Computed values

When Eu2PCl (#166) is calculated with PBE, the cell volume V (hexagonal axes) is 326.3 Å³ and the number of formula units Z is 3.
We ran r²SCAN on Ti2VIr2B2 (#65) and found that its cell volume V is 166.2 Å³, its number of atoms in the cell is 14 and its volume per atom is 11.87 Å³.